Calculated properties

1. Ga1 Ge1 H1 Sr1 (P3m1): HSE06 with spin–orbit coupling S (undoped, 600 K) -189 uV/K, S (undoped, 900 K) -171 uV/K